Task: estimate the r²SCAN result for the Cu-Zn-Al compound Cu4ZnAl (space group Pmmn, #59).
Answer: unit cell volume (Z = 4) 291.8 Å³ and volume per atom 12.16 Å³